DFT results

Task: estimate the HSE06 result for PbS2 (Pnnm).
Answer: volume of the unit cell (Z = 2) 169.4 Å³

Task: estimate the r2SCAN+U+rVV10 result for Cs3FeI5 (Pma2).
Answer: unit cell volume 1588 Å³, number of formula units Z 4 and volume per atom 44.10 Å³

Q: What does PET-OMAD-S (machine-learned potential) give for HfAgSn2 (P4/mmm)?
A: The volume of the unit cell (4 atoms) is 82.50 Å³.

Task: estimate the r²SCAN result for Pd5GaAs (P4/mmm).
Answer: volume of the conventional unit cell 107.9 Å³, number of formula units Z 1 and volume per atom 15.41 Å³

Q: What does r²SCAN give for monoclinic Cs₂AuSn₂ (C2/c)?
A: The conventional cell volume is 783.2 Å³ and the number of atoms in the cell is 20.

Q: What does PET-OMat-S (machine-learned potential) give for monoclinic Ca₃EuBi₂Sb₄ (Cm)?
A: The conventional cell volume (Z = 2) is 623.4 Å³ and the volume per atom is 31.17 Å³.

Task: estimate the r²SCAN result for hexagonal PbGe (P6₃mc).
Answer: volume of the conventional unit cell 255.1 Å³, number of atoms in the cell 8 and volume per atom 31.89 Å³

Q: What does r²SCAN give for orthorhombic Mn₄NiBiTe (Ima2)?
A: The unit cell volume (Z = 4) is 545.7 Å³.

Q: What does PBEsol give for monoclinic FeCo₃Ni₂ (C2/m)?
A: The volume of the conventional unit cell is 126.4 Å³ and the number of atoms in the cell is 12.

Q: What does r²SCAN give for orthorhombic Pd₈AuTe₂ (Pnma)?
A: The unit cell volume (Z = 4) is 728.2 Å³.

Q: What does GFN1-xTB (tight binding) give for trigonal PbSi₁₁ (P3m1)?
A: The unit cell volume (12 atoms) is 280.3 Å³ and the volume per atom is 23.36 Å³.

Task: estimate the r²SCAN result for triclinic Ag₃Cu₄O₈ (P1̄).
Answer: cell volume V (15 atoms) 185.2 Å³ and volume per atom 12.35 Å³

Task: estimate the r²SCAN result for Ac4N2O3 (C2/m).
Answer: unit cell volume 391.4 Å³, number of atoms in the cell 18 and volume per atom 21.75 Å³

Task: estimate the PET-OMat-S (machine-learned potential) result for SiGe3O8 (C2).
Answer: conventional cell volume (24 atoms) 372.6 Å³

Q: What does rev-vdW-DF2 give for AlAs (P4/nmm)?
A: The volume of the conventional unit cell is 91.50 Å³, the number of formula units Z is 2 and the volume per atom is 22.88 Å³.

Q: What does r2SCAN+rVV10 give for Rb4HClBr2 (P2/m)?
A: The unit cell volume is 286.9 Å³ and the number of formula units Z is 1.

Q: What does r²SCAN give for PdAg2CuIn2 (P3m1)?
A: The volume of the unit cell (6 atoms) is 103.6 Å³ and the volume per atom is 17.27 Å³.

Task: estimate the r²SCAN result for orthorhombic Mg₃S₂Se (Immm).
Answer: unit cell volume 222.7 Å³, number of formula units Z 2 and volume per atom 18.56 Å³

Task: estimate the LDA result for zinc-blende mercury selenide.
Answer: unit cell volume 225.2 Å³ and number of formula units Z 4

Task: estimate the PET-OMat-S (machine-learned potential) result for rhombohedral Ca₂Pt₃Au (R3̄m).
Answer: unit-cell volume (hexagonal axes) 354.7 Å³ and number of atoms in the cell 18

Q: What does MACE-MPA-0 (machine-learned potential) give for TaCo5Al4 (P4/mmm)?
A: The cell volume V is 121.5 Å³ and the number of atoms in the cell is 10.

Task: estimate the r²SCAN result for tetragonal ZrNi₂Al₅ (I4/mmm).
Answer: unit cell volume 231.4 Å³, number of formula units Z 2 and volume per atom 14.46 Å³

Q: What does MACE-MPA-0 (machine-learned potential) give for cubic TaRu₃ (Pm3̄m)?
A: The cell volume is 60.15 Å³ and the number of formula units Z is 1.

Q: What does B3LYP give for monoclinic KNaMg₂Sn₄O₁₀F₂ (C2/m)?
A: The unit cell volume (40 atoms) is 656.5 Å³.